Calculated properties

Q: What does revTPSS give for Bi$_{4}$Si$_{3}$O$_{12}$ in I$\bar{4}$3d?
A: The conventional cell volume is 1097 Å³ and the number of formula units Z is 4.

Q: What does MACE-MPA-0 (machine-learned potential) give for YSc$_{2}$WHf$_{3}$N$_{8}$ in C2/m?
A: The conventional cell volume (30 atoms) is 370.8 Å³ and the volume per atom is 12.36 Å³.